We ran DFT-HSE06 on substitutional I on the Te site (site 1 of 2) in MgCu2SiSTe3 (Cm, #8) (site fraction 1/12) and found that its substitution energy is 0.9 eV.

We ran rev-vdW-DF2 on substitutional C on the S site in 2H-WS2 (P63/mmc, #194) (site fraction 1/16) and found that its substitution energy is 3.8 eV.

We ran r²SCAN+D3(BJ) on substitutional N on the S site (site 2 of 5) in Hf2TaS5Te (P1, #1) (site fraction 1/20) (remark: doubtful: the cells may differ in a second way, such as a distortion that only some of them made, so their differences needn't come from the stated change) and found that its substitution energy is 0.3 eV.

We ran DFT-r2SCAN on I substituting for Te in Y4GeBi2Te (P2/m) (1 in 4) and found that its substitution energy is 0.9 eV.